PET-MAD-S 1.6+D3(BJ) (machine-learned potential) predicts that C14H24Pb2 [C2/m] has a VRH shear modulus G of 3.98 GPa, an E_VRH of 10.46 GPa and an isotropic Poisson ratio (VRH) of 0.314.
MACE-MPA-0 (machine-learned potential) gives KCl2 [I4/mmm] a wavenumber of the lowest-lying optical phonon at the Brillouin zone centre (negative if imaginary) of 45.28 cm⁻¹.
DFT (r2SCAN) predicts that MgIrCuAl [F-43m] has an ε2 at 0.5 eV excluding the intraband (Drude) term of 41, an ε2 at 0.75 eV excluding the intraband (Drude) term of 53, an ε2 at 1 eV excluding the intraband (Drude) term of 35, an ε2 at 1.25 eV excluding the intraband (Drude) term of 19, an ε2 at 1.5 eV excluding the intraband (Drude) term of 8.6 and an ε2 at 2 eV excluding the intraband (Drude) term of 8.1.
r2SCAN+rVV10 gives Ag3PtSbTe4 [Pbca] a mass density of 8.47 g/cc, a ΔE vs. competing phases of 74 meV atom⁻¹, a crystal binding energy relative to isolated atoms of 3.30 eV atom⁻¹ and a Fermi-level density of states of 0.37 per eV per atom.
DFT (r2SCAN) predicts that LiRhSi [P4/nmm] has a bulk modulus K of 71 GPa.
EAM (force field) gives CoNi [R-3m] an atomic volume of 11 Å³/atom.
DFT (r2SCAN) predicts that Sr2NpHfS6 [P2_1/c] has a magnitude of e²qQ/h at the Hf site of 379 MHz and a highest Hf NQR frequency of 79.3 MHz.
r2SCAN+D3(BJ) predicts that a nanosheet of ScBr2I [C2/m] (1 layer) has a cleaving energy of 0.2 J/m^2.
hybrid DFT (HSE06) predicts that a Zr_Hf-Zr_Hf pair in polar orthorhombic hafnium dioxide [Pca2_1] (remark: shallow levels aren't counted) has a q_max (most positive stable charge) of 0 e and a min. stable charge state of -1 e.
DFT (r2SCAN) predicts that CaMg3 [Fm-3m] has a modulus of rigidity (G) of 19.2 GPa, a Young's modulus of elasticity of 48.1 GPa, a Poisson's ratio of 0.25, a mass density of 1.81 g/cc, a B of 32.3 GPa and a universal anisotropy index (5G_V/GR + KV/KR − 6) of 2.4.
DFT (r2SCAN) predicts that Y3CoAlS7 [P63] has an average Y Bader charge of 2.06 e, an average Co Bader charge of 0.94 e, an average Al Bader charge of 2.36 e and an average S Bader charge of -1.35 e.
r2SCAN+rVV10 predicts that MgCdSnCl6 [P-31c] has an energy above hull (E_hull) of 31 meV atom⁻¹, a crystal binding energy relative to isolated atoms of 3.20 eV atom⁻¹, a mass density of 3.41 g/cc and an E_form (SOC) of -1.589 eV atom⁻¹.
DD-RSH-CAM with spin-orbit coupling predicts that chalcopyrite zinc silicon nitride has a computed electronic band gap of 5.3 eV.
r2SCAN with HSE06 band edges gives Ni on V's site in Sr2V2O7 [C2/m] an unpaired electron number in the q = +2 state of 3, an unpaired electron number in the q = +1 state of 2, an unpaired electron number in the q = 0 state of 5, an unpaired electron number in the q = -2 state of 3 and an unpaired electron number in the q = -3 state of 2.
DFT (r2SCAN) predicts that TiTa3N4 [Pm-3m] has a Fermi-level DOS including spin-orbit effects of 0.42 per eV per atom and a cohesive energy per atom with spin-orbit coupling (SOC) of 7.02 eV atom⁻¹.
r2SCAN+rVV10 predicts that Na3NbSe4 [P-43m] has an energy above hull (E_hull) of 109 meV atom⁻¹, a crystal binding energy relative to isolated atoms of 3.67 eV atom⁻¹ and a mass density of 2.25 g/cc.